[HSE06] triclinic (C8H14N2)Br2 [P-1]: computed band gap Eg = 4.71 eV
[HSE06] rhombohedral ThReI [R-3m]: computed band gap Eg = 0.00 eV
[HSE06] rhombohedral ScGaAl2N4 [R3m], +2.25% biaxial strain in (0001), no Poisson relaxation: computed band gap Eg = 3.61 eV
[HSE06] Cs3Hf2P5S18 [Cc]: computed band gap Eg = 3.16 eV